## Sc$_{4}$Pd$_{5}$Zn (space group P4/mmm)
r2SCAN meta-GGA results
ρλ along the worst axis: 14.0 ×10⁻¹⁶ Ω m²